Computed values

formula & symmetry & method & volume of the conventional unit cell (hexagonal axes) [Å³] & number of atoms in the cell \\
\hline
Ca2Pt3Si & R-3m, no. 166 & MS2 & 319.7 & 18 \\